Simulation summary

orthorhombic BaY$_2$S$_4$ (Pnma, no. 62) by r²SCAN -> net magnetic moment 0.00 μB/formula unit
rhombohedral Sb$_2$SiS$_3$F$_4$ (R3, no. 146) by r2SCAN+rVV10 -> net magnetic moment 0.00 μB/formula unit